Calculated properties

[r2SCAN+rVV10] C14H14O3 (P-1): heat of formation = -0.25 eV/atom
[r2SCAN+U] Rb3Cu2PdCl9 (P-3m1): volume per atom = 23.5 Å³/atom